cubic Mn₄Sr₃BaO₁₂ [Im3̄m] | r2SCAN+U | lowest optical vibration at Γ: 79 cm⁻¹